Calculated properties

* aluminum nitride (AlN), Be–vacancy complex (BeAl–VAl): r2SCAN (remark: Be_Al–v_Al(-4) may not be converged; Be_Al–v_Al can rearrange into a lower defect; v_Al can rearrange into a lower defect) pairing energy for Be_Al[−] + Va_Al[3−] ⇌ (Be_Al-Va_Al)[4−] (> 0 is attractive) -1.45 eV
* h-BN [P63/mmc], C on B's site next to N on B's site: HSE06 (remark: some electrons of C_B–N_B(-2) may be the host's own; the host may rearrange around N_B(-1)) pairing energy for C_B[−] + N_B[−] ⇌ (C_B-N_B)[2−] (> 0 is attractive) 1.84 eV
* α-quartz SiO2 [P3221], Al on Si's site next to S on O's site: HSE06 (remark: Al_Si–S_O(+3) may not be converged; S_O(+2) may not be converged; the host may rearrange around S_O(+2)) pairing energy for Al_Si[+] + S_O[2+] ⇌ (Al_Si-S_O)[3+] (> 0 is attractive) 4.02 eV
* germanium (Ge), P–S complex (PGe–SGe): HSE06 pairing energy for P_Ge[+] + S_Ge[0] ⇌ (P_Ge-S_Ge)[+] (> 0 is attractive) 1.02 eV
* beta-Ga2O3 [C2/m], C on O's site next to F on O's site: HSE06 (remark: C_O–F_O(+6) may not be converged; C_O(+5) may not be converged) pairing energy for Fermi level at the host's own trapped hole's level (> 0 is attractive) -1.24 eV
* magnesium oxide (MgO), vacancy–H complex (Va_O–H_i): HSE06 pairing energy for EF at the VBM (> 0 is attractive) -0.74 eV
* C-type yttrium oxide, Ge–vacancy complex (GeY–VY): HSE06 (remark: the host may rearrange around Ge_Y–v_Y(0)) pairing energy for neutral pair from neutral constituents (> 0 is attractive) 3.55 eV
* monoclinic ZrO2 [P21/c], Si on Zr's site next to interstitial F: HSE06 (remark: Si_Zr–F_i can rearrange into a lower defect; the host may rearrange around Si_Zr–F_i(+2); F_i(+1) can rearrange into a lower defect; F_i can rearrange into a lower defect) pairing energy for Si_Zr[+] + F_i[+] ⇌ (Si_Zr-F_i)[2+] (> 0 is attractive) 0.41 eV
* monoclinic hafnium oxide [P21/c], In–Sc complex (InHf–ScHf): r2SCAN pairing energy for In_Hf[0] + Sc_Hf[−] ⇌ (In_Hf-Sc_Hf)[−] (> 0 is attractive) 0.02 eV, pairing energy for In_Hf[−] + Sc_Hf[−] ⇌ (In_Hf-Sc_Hf)[2−] (> 0 is attractive) -0.17 eV
* gallium nitride (GaN), As–Be complex (As_N–Be_i): HSE06 pairing energy for As_N[0] + Be_i[2+] ⇌ (As_N-Be_i)[2+] (> 0 is attractive) 0.10 eV
* HZO (HfZrO4) [Pc], La–Ti complex (LaHf–TiHf), ordered alloy: r2SCAN (remark: the host may rearrange around La_Hf–Ti_Hf(+2); the host may rearrange around La_Hf(+1)) pairing energy for La_Hf[+] + Ti_Hf[+] ⇌ (La_Hf-Ti_Hf)[2+] (> 0 is attractive) -0.09 eV
* diamond cubic Si [Fd-3m], Sb on Si's site next to Sb on Si's site: HSE06 pairing energy for Sb_Si[+] + Sb_Si[+] ⇌ (Sb_Si-Sb_Si)[2+] (> 0 is attractive) -0.56 eV, pairing energy for Sb_Si[+] + Sb_Si[+] + e⁻ ⇌ (Sb_Si-Sb_Si)[+] (> 0 is attractive) -0.30 eV, pairing energy for Sb_Si[+] + Sb_Si[+] + 2 e⁻ ⇌ (Sb_Si-Sb_Si)[0] (> 0 is attractive) -0.24 eV